Simulation summary

Sc2InGaO6 (R3) by MACE-MPA-0 (machine-learned potential) => conventional cell volume (hexagonal axes) 353.2 Å³, number of formula units Z 3